First-principles data

compound; space group; system; theory; lattice component of thermal conductivity (κl) [W/m-K]; lattice contribution to thermal conductivity in the isotopically pure limit [W/m-K]; lattice thermal conductivity of a polycrystal with 100 nm grains [W/m-K]; phonon thermal diffusivity [mm²/s]; constant-volume volumetric heat capacity ρc_v [MJ/(m³ K)]; Cv-weighted anharmonic phonon linewidth as % of frequency
CrGeS₃; P2₁/m; at 300 K; r2SCAN+rVV10; 8.3; 8.5; 5.4; 4.2; 1.98; 0.88
Mg₂VSbO₆; R3; at 300 K; DFT-r2SCAN; 12; 12; 7.1; 4.2; 2.91; 1.2
Ga3AlO6; P-1; at 300 K; DFT-r2SCAN; 16; 16; 8.0; 5.5; 2.89; 1.1
MgMo₂O₄; Fd-3m; at 600 K; r2SCAN+U; 12; 13; 7.3; 3.9; 3.17; 1.2